DFT results

orthorhombic indium aluminum phosphide (In₃AlP₄) (Amm2, no. 38) | PET-OMat-S+D3(BJ) (machine-learned potential) | unit cell volume (16 atoms) 385.5 Å³
cubic iron platinum carbide (Fe₂₁Pt₂C₆) (Fm-3m, no. 225) | GGA-PBE | cell volume V 1173 Å³ | number of formula units Z 4 | volume per atom 10.11 Å³
LaRuZnB2 (I-4m2) | DFT-LDA | volume of the unit cell (10 atoms) 142.8 Å³
cubic ScAgNiGa intermetallic (F-43m, no. 216) | r²SCAN | cell volume 248.8 Å³ | number of formula units Z 4
monoclinic hafnium zirconium silicide (Hf₅Zr₃Si₈) (C2, no. 5) | PET-OMat-S (machine-learned potential) | conventional cell volume 555.2 Å³ | number of formula units Z 2 | volume per atom 17.35 Å³
orthorhombic FePdPt₂ intermetallic (Pmmm, no. 47) | MACE-MPA-0 (machine-learned potential) | volume of the unit cell 59.60 Å³ | number of atoms in the cell 4
tetragonal silver zinc gallium telluride (AgZnGaTe₃) (I-42d, no. 122) | HSE | volume of the unit cell (Z = 8) 1450 Å³ | volume per atom 30.21 Å³
tetragonal MgIr₂Ga₂ intermetallic (P4/mbm, no. 127) | r²SCAN | cell volume (Z = 2) 150.7 Å³ | volume per atom 15.07 Å³
hexagonal KNi₃Sn₅ intermetallic (P6/mmm, no. 191) | r²SCAN | unit cell volume (Z = 1) 216.7 Å³
trigonal Pt₉MgAl₂ intermetallic (P-3m1, no. 164) | GGA-PBEsol | volume of the unit cell (12 atoms) 176.1 Å³
rhombohedral lanthanum tin tantalum oxide (LaSn₂TaO₆) (R-3, no. 148) | SevenNet-0 (machine-learned potential) | unit cell volume (hexagonal axes, 30 atoms) 476.9 Å³
α-BiB₃O₆ (C2, no. 5) | BLYP (remark: it relaxed far from the starting structure) | unit cell volume 259.6 Å³ | number of atoms in the cell 20
rhombohedral NaSbN₂ (R-3m, no. 166) | PET-OMat-S+D3(BJ) (machine-learned potential) | cell volume (hexagonal axes) 148.3 Å³ | number of formula units Z 3
monoclinic MoWTi₄Al₆ intermetallic (Cm, no. 8) | r²SCAN | unit cell volume (24 atoms) 375.0 Å³
tetragonal potassium silver chloride (K₂Ag₂Cl) (P4/mmm, no. 123) | vdW-DF3-opt2 | conventional cell volume (Z = 1) 137.1 Å³ | volume per atom 27.42 Å³
LiRhSn4 (I4/mcm) | r²SCAN | unit cell volume 502.8 Å³ | number of formula units Z 4
Ga4AsSb3 (Amm2) | PBE+D3(BJ) | unit cell volume 442.5 Å³ | number of formula units Z 2
Sc2CS (P63/mmc) | r²SCAN | cell volume 123.0 Å³ | number of formula units Z 2 | volume per atom 15.38 Å³
SrTeS3 (Pna21) | r2SCAN+rVV10 | unit cell volume 533.6 Å³ | number of atoms in the cell 20
ilmenite CdTiO₃ | DFT-LDA | unit cell volume (hexagonal axes) 343.6 Å³ | number of formula units Z 6
chalcopyrite CuInSe₂ (I-42d, no. 122) | MACE-MPA-0 (machine-learned potential) | volume of the unit cell (16 atoms) 406.9 Å³
RuCoAl2 (P4mm) | MACE-MPA-0 (machine-learned potential) | unit cell volume 151.9 Å³ | number of atoms in the cell 12
tetragonal TiZnGa₂ intermetallic (P4/mmm, no. 123) | PET-OMat-S (machine-learned potential) | volume of the conventional unit cell 61.50 Å³ | number of formula units Z 1 | volume per atom 15.38 Å³
monoclinic C₈H₈I₄ (P2₁/c, no. 14) | r2SCAN+D3(BJ) | unit cell volume (40 atoms) 613.1 Å³ | volume per atom 15.33 Å³
monoclinic hafnium zirconium titanium nitride (HfZr₂TiN₂) (Pm, no. 6) | r²SCAN | unit-cell volume 89.84 Å³ | number of formula units Z 1 | volume per atom 14.97 Å³
Al2B2P2O11 (C2) | r²SCAN | unit cell volume 600.1 Å³ | number of atoms in the cell 34 | volume per atom 17.65 Å³
triclinic rubidium bismuth fluoride (RbBi₂F₇) (P1, no. 1) | r²SCAN | volume of the unit cell (10 atoms) 178.0 Å³
Ta2Ge (Pnma) | GGA-PBEsol | unit cell volume 199.3 Å³ | number of atoms in the cell 12
tetragonal strontium calcium silicide (SrCa₄Si₂) (P4/nmm, no. 129) | r²SCAN | cell volume V 457.8 Å³ | number of atoms in the cell 14
monoclinic lanthanum yttrium scandium telluride (La₃Y₂ScTe₆) (C2/m, no. 12) | r2SCAN+rVV10 | conventional cell volume 733.7 Å³ | number of formula units Z 2 | volume per atom 30.57 Å³
tetragonal calcium palladium cobalt phosphide (CaPdCoP₂) (I-4m2, no. 119) | PET-OMat-S (machine-learned potential) | volume of the conventional unit cell (10 atoms) 155.8 Å³
ZnGa3ON3 (P1) | r2SCAN+rVV10 | unit cell volume 365.4 Å³ | number of atoms in the cell 32